Computed values

r2SCAN gives CsTlTeF6 (P3, trigonal) a conventional cell volume of 169.7 Å³ and a number of formula units Z of 1.